First-principles data

Calculations on Ba$_2$Zn(BO$_3$)$_2$ (R$\bar{3}$m) with r2SCAN yield an average on-site force constant of Ba of 122 N/m, an average on-site force constant of Zn of 109 N/m, an average on-site force constant of B of 582 N/m and an average on-site force constant of O of 276 N/m. With r2SCAN, we obtain for brown phase BaNd$_2$CuO$_5$ an average on-site force constant of Ba of 85 N/m, an average on-site force constant of Nd of 224 N/m, an average on-site force constant of Cu of 250 N/m and an average on-site force constant of O of 141 N/m.